Calculated properties

r2SCAN+U run on CaMn₂F₆ (P4₂/mnm, tetragonal) finished: Neel temperature = 18 K, mean field temperature = 43 K, Curie Weiss temperature = -42 K, magnon bandwidth = 4.4 meV, fastest magnon speed = 1.7 km/s